DFT results

At the GGA-PBEsol level, Ni2ScSi3 (I4/mmm) shows a bulk modulus B of 151 GPa.
According to r²SCAN, Co2Hf3Si3 (Cmcm) has a bulk modulus B of 178 GPa.
At the r2SCAN+rVV10 level, CClF3 (chlorotrifluoromethane) (Cmc2_1) shows a bulk modulus B of 9 GPa.
According to r²SCAN, Na3POS3 (sodium trithiophosphate) (Cmc2_1) has a bulk modulus B of 30 GPa.
At the r2SCAN+rVV10 level, Cd2SSe2Zn (Imm2) shows a bulk modulus B of 61 GPa.
According to r²SCAN, HfN4TaTi2 (P2/m) has a bulk modulus B of 295 GPa.
According to r2SCAN+U, Ba3Ta2VO9 (P-3m1) has a bulk modulus B of 149 GPa.
At the HSE06 level, AsBGa3N3 (P3m1) shows a bulk modulus B of 175 GPa.
At the r²SCAN level, B2NdRu2 (Fddd) shows a bulk modulus B of 185 GPa.
According to r²SCAN, Fe3GaN (Cmcm) (remark: doubtful) has a bulk modulus B of 141 GPa.
According to r2SCAN+U, NaV(SO4)2 (C2/m) has a bulk modulus B of 44 GPa.
According to r²SCAN, Mg4PdPt5 (Pmmm) has a bulk modulus B of 152 GPa.